Within r2SCAN, Ba2EuO4 in I4/mmm, No. 139 is found to have an ε2^inter(0.5 eV) of 0.30, an ε2^inter(0.75 eV) of 0.72, an ε2^inter(1 eV) of 1.4, an ε2^inter(1.25 eV) of 1.5, an ε2^inter(1.5 eV) of 2.2 and an ε2^inter(2 eV) of 2.0.
Ba3MgRuIrO9 in P-3m1, No. 164 was studied in r2SCAN, where its shear modulus G equals 58.7 GPa, its Young's modulus (Y) equals 151 GPa, its ν equals 0.28, its mass per unit volume equals 7.07 g/cm^3, its B equals 116 GPa and its elastic anisotropy index Aᵁ equals 0.22.
Within r2SCAN, Yb4Ir7As6 in Im-3m, No. 229 is found to have a bulk modulus B0 of 161 GPa.
Within r2SCAN, the (101) surface of Sc4Cu3Ag in P4/mmm (ending in Cu over Cu and, on the other side, ending in Sc over Sc) is found to have a surface energy γ̄ (mean of top and bottom surfaces) of 1.67 J/m^2 and an azimuthally averaged mean surface stress (tensile > 0) of 0.8 N/m.